DFT results

monoclinic Li1 Rb2 S4 U1 (P2/m, #10) was studied in r2SCAN+rVV10, where its unit cell volume equals 207.2 Å³ and its number of atoms in the cell equals 8.